SnHfSi2O8 (space group Cmmm, #65); DFT (PBE); unit cell volume (24 atoms) 247.6 Å³
LiTiRhSi (space group F-43m); rSCAN; unit cell volume (Z = 4) 210.2 Å³
V2Os (space group P-3m1); r2SCAN meta-GGA; unit cell volume 80.07 Å³; number of atoms in the cell 6; volume per atom 13.34 Å³
BaCdMgTeO6 (space group F-43m, #216); PBE+D3(BJ); unit cell volume 522.1 Å³; number of formula units Z 4; volume per atom 13.05 Å³
GeWO5 (space group Pmc2_1, #26); DFT (PBE); unit cell volume 208.1 Å³; number of formula units Z 2
Hf2Sn (space group Cmmm, #65); SG4; unit cell volume (Z = 4) 251.9 Å³
BeAlThN3 (space group Cmcm, #63); DFT (PBE); unit cell volume (24 atoms) 254.6 Å³
Mg6In2Ga (space group P-62m, #189); DFT (PBEsol); unit cell volume 193.6 Å³; number of atoms in the cell 9; volume per atom 21.51 Å³
ScZr4C4O (space group I4/m); r2SCAN meta-GGA; unit cell volume (20 atoms) 255.6 Å³
Cs2CdSeSO6 (space group R3m, #160); SevenNet-l3i5+D3(BJ) (machine-learned potential); unit cell volume (hexagonal axes) 611.1 Å³; number of atoms in the cell 33; volume per atom 18.52 Å³
ScAlO3 (space group C2/m, #12); DFT (PBE); unit cell volume (Z = 4) 213.2 Å³; volume per atom 10.66 Å³
CGe2Si2 (space group Imm2, #44); PET-OMAD-S (machine-learned potential); unit cell volume (Z = 4) 334.1 Å³; volume per atom 16.70 Å³
Cr5Ge3 (space group I4/mcm, #140); r2SCAN meta-GGA; unit cell volume 471.7 Å³; number of formula units Z 4; volume per atom 14.74 Å³
Pd4GeSi3 (space group Pm, #6); PET-OMat-S (machine-learned potential); unit cell volume 123.7 Å³; number of formula units Z 1
CuSbS2 (space group Pmn2_1, #31); PBE+D3(BJ); unit cell volume 161.7 Å³; number of atoms in the cell 8; volume per atom 20.21 Å³
GeSb2Se4 (space group R-3m, #166); DFT (PBEsol); unit cell volume (hexagonal axes) 493.5 Å³; number of atoms in the cell 21
C10H6S2 (space group P-1); PET-OMAD-S+D3(BJ) (machine-learned potential); unit cell volume 378.2 Å³; number of atoms in the cell 36
akimotoite (MgSiO3); DFT (PBE); unit cell volume (hexagonal axes, Z = 6) 271.3 Å³; volume per atom 9.042 Å³
CFN (space group I4mm, #107); r²SCAN+D3(BJ) (remark: doubtful: two programs disagree under rVV10); unit cell volume (Z = 2) 95.70 Å³
CaZnO2 (space group I41/amd); DFT (PBEsol); unit cell volume 186.7 Å³; number of formula units Z 4; volume per atom 11.67 Å³
Pt3Ge2 (space group Pnma); r2SCAN meta-GGA; unit cell volume (20 atoms) 343.2 Å³
PuB2O6 (space group C2, #5); r²SCAN+rVV10; unit cell volume (Z = 2) 227.5 Å³
Mn2CoSn (space group Pmm2, #25); DFT (PBE); unit cell volume 56.96 Å³; number of atoms in the cell 4; volume per atom 14.24 Å³
GeO (space group Pca2_1, #29); r²SCAN+rVV10; unit cell volume (Z = 4) 126.2 Å³